Simulation summary

We ran PET-OMat-S (machine-learned potential) on Bi3YLa3Sb in Amm2 and found that its transverse speed of sound in a polycrystal is 1.793 km/s and its elastic Debye temperature is 181.7 K.

We ran GGA-PBEsol on Ca3PClIBr in Pmmm and found that its transverse speed of sound in a polycrystal is 2.748 km/s and its elastic Debye temperature is 296.1 K.

When Ga2AlCo2Ir in I4mm is calculated with SevenNet-l3i5 (machine-learned potential), the transverse speed of sound in a polycrystal is 2.328 km/s and the elastic Debye temperature is 335.8 K.

We ran GGA-PBEsol on PbN3I in P21/m and found that its transverse speed of sound in a polycrystal is 1.500 km/s and its elastic Debye temperature is 184.7 K.

When HgAu2GeS2Se2 in C2 is calculated with GGA-PBEsol, the transverse speed of sound in a polycrystal is 1.050 km/s and the elastic Debye temperature is 120.7 K.

We ran PET-OMat-S (machine-learned potential) on Al4Cu6NiCo in C2/m and found that its transverse speed of sound in a polycrystal is 2.711 km/s and its elastic Debye temperature is 387.0 K.

We ran MACE-MPA-0 (machine-learned potential) on Ag12SrBa2 in Fmmm and found that its transverse speed of sound in a polycrystal is 1.032 km/s and its elastic Debye temperature is 118.3 K.

We ran GGA-PBEsol on Sc2S2Te in Immm and found that its transverse speed of sound in a polycrystal is 2.888 km/s and its elastic Debye temperature is 330.6 K.

We ran GGA-PBEsol on Rb2Sb2STe3 in P1 and found that its transverse speed of sound in a polycrystal is 1.097 km/s and its elastic Debye temperature is 108.1 K.

We ran GGA-PBEsol on GaAlAu2SSe3 in P1 and found that its transverse speed of sound in a polycrystal is 1.492 km/s, its elastic Debye temperature is 176.7 K and its hole mass (harmonic mean over directions) is 0.456 m_e.

We ran GGA-PBEsol on ZnCrO3 in R-3 and found that its transverse speed of sound in a polycrystal is 2.478 km/s and its elastic Debye temperature is 392.0 K.

We ran PET-OMat-S (machine-learned potential) on LuPd2Au2 in C2/m and found that its transverse speed of sound in a polycrystal is 1.603 km/s and its elastic Debye temperature is 205.7 K.

When PdTlKClBr3 in Pm is calculated with MACE-MPA-0 (machine-learned potential), the transverse speed of sound in a polycrystal is 1.092 km/s and the elastic Debye temperature is 109.1 K.

We ran r²SCAN on Fe4ReV5 in P4/mmm (remark: doubtful) and found that its transverse speed of sound in a polycrystal is 3.448 km/s and its elastic Debye temperature is 483.0 K.

When ordered KI0.25Cl1.75 in P1 is calculated with PET-OMAD-S (machine-learned potential), the transverse speed of sound in a polycrystal is 1.456 km/s and the elastic Debye temperature is 150.9 K.

We ran r²SCAN on B19 Mg0.5Cd0.5 and found that its transverse speed of sound in a polycrystal is 2.125 km/s and its elastic Debye temperature is 256.6 K.

When PbSnLi4S4Se2 in Cm is calculated with PET-OMAD-S (machine-learned potential), the transverse speed of sound in a polycrystal is 1.835 km/s and the elastic Debye temperature is 214.1 K.

We ran GGA-PBEsol on ordered Sr0.5Ca0.5O2 in C2 and found that its transverse speed of sound in a polycrystal is 3.190 km/s and its elastic Debye temperature is 443.7 K.

When HgMgSi2As3P in P1 is calculated with GGA-PBEsol, the transverse speed of sound in a polycrystal is 2.526 km/s and the elastic Debye temperature is 296.4 K.

We ran MACE-MPA-0 (machine-learned potential) on Ga2NbZr3C2 in P-3m1 (P-3m1 ordered phase, 17% dissimilar pairs) and found that its transverse speed of sound in a polycrystal is 3.328 km/s and its elastic Debye temperature is 432.9 K.

We ran GGA-PBEsol on Ba3MoO6 in C2/m and found that its transverse speed of sound in a polycrystal is 1.887 km/s and its elastic Debye temperature is 249.9 K.

We ran LDA on SnZn2Se2S2 in C2 and found that its transverse speed of sound in a polycrystal is 2.273 km/s and its elastic Debye temperature is 266.2 K.

When Co6NbTi in P4/mmm is calculated with GGA-PBEsol, the transverse speed of sound in a polycrystal is 3.272 km/s and the elastic Debye temperature is 482.1 K.

We ran PET-OMat-S (machine-learned potential) on RuCoMo4Nb6 in I4/mmm and found that its transverse speed of sound in a polycrystal is 2.699 km/s and its elastic Debye temperature is 355.2 K.

When RuMnP in P-62m is calculated with GGA-PBEsol (remark: not the ground state), the transverse speed of sound in a polycrystal is 3.308 km/s and the elastic Debye temperature is 470.4 K.

We ran r²SCAN on Ir2CoAl4 in P4/mmm and found that its transverse speed of sound in a polycrystal is 2.870 km/s and its elastic Debye temperature is 393.4 K.

When Ta2ZrGe6 in C222 is calculated with PET-MAD-S 1.6 (machine-learned potential), the transverse speed of sound in a polycrystal is 3.113 km/s and the elastic Debye temperature is 400.7 K.

We ran PET-OMat-S (machine-learned potential) on ScZr5C3 in Cm and found that its transverse speed of sound in a polycrystal is 2.911 km/s and its elastic Debye temperature is 374.6 K.

We ran GGA-PBEsol on Al4P2AsSb in P3m1 and found that its transverse speed of sound in a polycrystal is 3.346 km/s and its elastic Debye temperature is 389.8 K.

We ran GGA-PBEsol on AlGaBN3 in Imm2 and found that its transverse speed of sound in a polycrystal is 5.647 km/s, its elastic Debye temperature is 894.3 K and its hole mass (harmonic mean over directions) is 0.621 m_e.

When Ga3Cr in I4/mmm is calculated with GGA-PBEsol (remark: not the ground state), the transverse speed of sound in a polycrystal is 2.727 km/s and the elastic Debye temperature is 373.1 K.

We ran PET-OMAD-S (machine-learned potential) on Ga2AuPdZr2 in P3m1 (P3m1 ordered phase, 25% dissimilar pairs) and found that its transverse speed of sound in a polycrystal is 1.949 km/s and its elastic Debye temperature is 252.0 K.